Task: estimate the GGA-PBEsol result for HfZrSi [P4/nmm, #129] (in the unit cell of HfTiSi).
Answer: computed bandgap 0.00 eV